Calculations on a Fe(Ga) center in monoclinic Ag2Ga2TeSe3 [C2, no. 5] with HSE yield a (-/0) thermodynamic transition level above the valence band edge of 0.53 eV and a (-/0) thermodynamic transition level below the conduction band edge of 0.83 eV.
With HSE, we obtain for the In(Ga)–S(O) pair in monoclinic Ga2O3 (remark: In_Ga–S_O(+4) may not be converged) a (2+/4+) thermodynamic transition level above the valence band edge of 1.11 eV and a (2+/4+) thermodynamic transition level below the conduction band edge of 3.07 eV.
With HSE, we obtain for a V(Bi) center in trigonal Bi4SnTe7 [P-3m1, no. 164] (2d site at (1/3, 2/3, 0.16)) a (3-/+) thermodynamic transition level above the valence band edge of 0.22 eV and a (3-/+) thermodynamic transition level below the conduction band edge of 0.60 eV.
Calculations on the B(Si)–B(Si) pair in sinoite (Si2N2O) with PBE0 (remark: the host may rearrange around B_Si–B_Si(0)) yield a (-/0) thermodynamic transition level above the valence band edge of 2.15 eV.
With r2SCAN with HSE06 band edges, we obtain for a V(Sb) center in orthorhombic SbO(AsO4) [P2_12_12_1, no. 19] a (2+/3+) thermodynamic transition level above the valence band edge of 0.66 eV, a (2+/3+) thermodynamic transition level below the conduction band edge of 3.31 eV, a (+/2+) thermodynamic transition level above the valence band edge of 1.37 eV, a (+/2+) thermodynamic transition level below the conduction band edge of 2.60 eV, a (3-/2-) thermodynamic transition level above the valence band edge of 3.16 eV and a (3-/2-) thermodynamic transition level below the conduction band edge of 0.80 eV.
With HSE, we obtain for Be on B's site in La3BO3N2 [Pnma] a (-/0) thermodynamic transition level above the valence band edge of 0.63 eV and a (-/0) thermodynamic transition level below the conduction band edge of 1.52 eV.
Calculations on interstitial Se in Al2TeSe2 [I41md] with HSE yield a (0/+) thermodynamic transition level above the valence band edge of 0.30 eV, a (0/+) thermodynamic transition level below the conduction band edge of 2.99 eV, a (-/0) thermodynamic transition level above the valence band edge of 2.29 eV and a (-/0) thermodynamic transition level below the conduction band edge of 0.99 eV.
Calculations on a Sb(Sn) center in stannite-type Cu2HgSnTe4 with r2SCAN+rVV10 with HSE06 band edges yield a (0/+) thermodynamic transition level above the valence band edge of 0.31 eV and a (0/+) thermodynamic transition level below the conduction band edge of 0.08 eV.
Calculations on a Si(Ga) center in triclinic ZnGa3ON3 [P1, no. 1] (site at 0.16 0.83 0.75, multiplicity 1, Wyckoff letter a) with DD-RSH-CAM (remark: further charges may be stable) yield a (0/+) thermodynamic transition level above the valence band edge of 3.18 eV and a (0/+) thermodynamic transition level below the conduction band edge of 0.03 eV.
Calculations on a V(Zr) center in tetragonal Hf2ZrPt4Sb4 [I-42m, no. 121] with r2SCAN with HSE06 band edges (remark: further charges may be stable) yield a (4-/3-) thermodynamic transition level above the valence band edge of 0.77 eV and a (4-/3-) thermodynamic transition level below the conduction band edge of 0.69 eV.
With DD-RSH-CAM, we obtain for a V(O) center in monoclinic ordered Mg0.8Zn0.2O [C2/m, no. 12] (4i site at (0.4, 0, 0.1)) (remark: further charges may be stable) a (+/2+) thermodynamic transition level above the valence band edge of 3.74 eV, a (+/2+) thermodynamic transition level below the conduction band edge of 3.56 eV, a (0/+) thermodynamic transition level above the valence band edge of 4.40 eV and a (0/+) thermodynamic transition level below the conduction band edge of 2.90 eV.
Calculations on B vacancy in Ba3(BO3)As [P63/mmc] with HSE (remark: further charges may be stable) yield a (3-/-) thermodynamic transition level above the valence band edge of 0.68 eV and a (3-/-) thermodynamic transition level below the conduction band edge of 1.62 eV.
Calculations on a N(O) center in hexagonal BaGa(BO3)F2 [P6_3/m, no. 176] with r2SCAN with HSE06 band edges (remark: further charges may be stable) yield a (2+/3+) thermodynamic transition level above the valence band edge of 0.19 eV, a (2+/3+) thermodynamic transition level below the conduction band edge of 7.02 eV, a (0/2+) thermodynamic transition level above the valence band edge of 1.21 eV, a (0/2+) thermodynamic transition level below the conduction band edge of 6.00 eV, a (-/0) thermodynamic transition level above the valence band edge of 3.19 eV and a (-/0) thermodynamic transition level below the conduction band edge of 4.02 eV.
With r2SCAN+rVV10 with HSE06 band edges, we obtain for an O(F) center in triclinic SrSbS2F [P-1, no. 2] (2i site at (0.5, 0.25, 1.0)) a (+/2+) thermodynamic transition level above the valence band edge of 0.24 eV and a (+/2+) thermodynamic transition level below the conduction band edge of 1.82 eV.
With HSE, we obtain for a V(Cl) center in rhombohedral LiNbCl6 [R-3, no. 148] (remark: further charges may be stable; The perfect crystal gains by a distortion that a defect or a carrier set off in another calculation, so it is probably unstable at 0 K, and these numbers are for the undistorted form) a (0/+) thermodynamic transition level above the valence band edge of 2.59 eV and a (0/+) thermodynamic transition level below the conduction band edge of 0.54 eV.
Calculations on a V(Se) center in orthorhombic Ga5As3Se3 [Pmm2, no. 25] (Wyckoff site 1b, x = 0, y = 0.5, z = 0.76) with r2SCAN+rVV10 with HSE06 band edges yield a (-/0) thermodynamic transition level above the valence band edge of 1.12 eV and a (-/0) thermodynamic transition level below the conduction band edge of 0.35 eV.